Computed values

LaPdGa (P-62m) was studied in r2SCAN meta-GGA, where its unit cell volume (9 atoms) equals 195.3 Å³. Within DFT (PBEsol), NaLaTi2O6 (P4/mmm, no. 123) is found to have a unit cell volume (10 atoms) of 115.1 Å³.